Simulation summary

DFT-r2SCAN gives Tb3O2(SeO3)2Cl [#62] (remark: 4f levels left out) an energy above the convex hull of 0.0 meV per atom and a ρ of 6.05 g/cm^3. r²SCAN+U gives clinopyroxene MnGeO3 a bulk modulus of 116 GPa. DFT-r2SCAN gives RhAsO4 [#109] an effective mass of electrons in the (001) plane of 0.48 m₀ and an effective electron mass in the c direction of 1.8 m₀. r²SCAN+rVV10 gives Mn3TeS8 [#166] an EFG tensor eigenvalue Vzz for Mn of -0.94 ×10²¹ V/m², an asymmetry parameter η of the Mn EFG tensor of 0.21, a modulus of the manganese nuclear quadrupole coupling e²Qq/h of 7.46 MHz, a Mn NQR frequency ν_NQR (highest line) of 2.22 MHz, an EFG tensor eigenvalue Vzz for Te of -0.28 ×10²¹ V/m² and an asymmetry parameter η of the Te EFG tensor of 0.02. DFT-r2SCAN gives Zn(NO3)2 [#205] a √⟨u²⟩ per Cartesian component for Zn at 298 K of 0.119 angstrom, a √⟨u²⟩ per Cartesian component for N at 298 K of 0.110 angstrom and a √⟨u²⟩ per Cartesian component for O at 298 K of 0.136 angstrom. SevenNet-0 (machine-learned potential) gives K2PtO2 [Cmc21] (remark: without LO-TO splitting) a highest Γ-point phonon frequency of 460 1/cm. r²SCAN+rVV10 predicts that Pnnm NiSb2(010) on Im-3m Ta(110), fit 2 has a W_sep of 2.61 J/m^2, a shortest interatomic distance across the interface of 2.65 angstrom and a contact potential difference Φ(NiSb2) − Φ(Ta) of -0.393 eV. r²SCAN+rVV10 gives a-Se0.61As0.22Te0.17 (remark: a learned potential made the glass) a specific heat capacity in the harmonic approximation at 500 K of 0.284 J g⁻¹ K⁻¹ and a specific heat capacity in the harmonic approximation at 600 K of 0.286 J g⁻¹ K⁻¹. r²SCAN+U gives Sr2NiF7 [#14] a NN Ni–F separation of 1.79 angstrom and a NN Sr–F separation of 2.34 angstrom. DFT-r2SCAN predicts that YScNb3C4 [#8] (+2.4% biaxial strain parallel to (001)) has a V/N of 14.1 Å³ per atom. DFT-r2SCAN predicts that CuAuAl2 [#25] has a formation energy of -0.24 eV per atom. r²SCAN+rVV10 gives AuSn2Sb [#160] an Au 5d projected DOS at the Fermi level (states/eV per Au atom) of 0.099, a Sn 5s projected DOS at the Fermi level (states/eV per Sn atom) of 0.11, a Sn 5p projected DOS at the Fermi level (states/eV per Sn atom) of 0.49, a Sb 5s projected DOS at the Fermi level (states/eV per Sb atom) of 0.053 and a Sb 5p projected DOS at the Fermi level (states/eV per Sb atom) of 0.42.